Calculated properties

## In$_3$P$_2$Sb [P3m1, no. 156]
PET-OMat-S (machine-learned potential) results
conventional cell volume (6 atoms): 177.7 Å³
volume per atom: 29.61 Å³

## chalcopyrite LiGaTe$_2$
r²SCANh results
unit cell volume (Z = 4): 478.9 Å³

## ferroelectric LiTaO3 [R3c]
r2SCAN results
unit cell volume (hexagonal axes, 30 atoms): 316.6 Å³
volume per atom: 10.55 Å³

## Ag$_3$Ga intermetallic [Pmmn, no. 59]
r2SCAN results
unit cell volume (Z = 2): 135.3 Å³

## Ti$_4$In$_3$ intermetallic [P6$_3$/m, no. 176]
r2SCAN results
unit cell volume: 269.2 Å³
number of atoms in the cell: 14

## CdBi2S4 [R-3m]
PET-MAD-S 1.6+D3(BJ) (machine-learned potential) results
cell volume V (hexagonal axes): 506.5 Å³
number of formula units Z: 3
volume per atom: 24.12 Å³

## InAuAs2 [P2/m]
PBEsol results
conventional cell volume (Z = 1): 86.67 Å³

## molybdenum vanadium sulfide Mo$_3$VS$_8$ [Pmm2, no. 25]
GFN1-xTB (tight binding) results
remark: doubtful: it relaxed to a cell whose proportions differ from the given one's by over 8%
unit cell volume (Z = 1): 206.0 Å³

## SrIn$_2$Al$_2$ intermetallic [Imm2, no. 44]
SevenNet-l3i5 (machine-learned potential) results
unit-cell volume: 258.5 Å³
number of atoms in the cell: 10
volume per atom: 25.85 Å³

## tin selenide Sn$_2$Se$_3$ [Pnma, no. 62]
PET-OMAD-S (machine-learned potential) results
unit cell volume: 517.2 Å³
number of atoms in the cell: 20

## zirconium titanium selenide ZrTiSe$_4$ [P2/m, no. 10]
rev-vdW-DF2 results
conventional cell volume: 139.5 Å³
number of formula units Z: 1

## hashemite (BaCrO$_4$)
r2SCAN results
cell volume (24 atoms): 369.6 Å³
volume per atom: 15.40 Å³